DFT results

| formula | symmetry | theory | unit-cell volume [Å³] | number of atoms in the cell |
|---|---|---|---|---|
| LiY | Cmmm, orthorhombic | HSE06 hybrid DFT | 104.6 | 4 |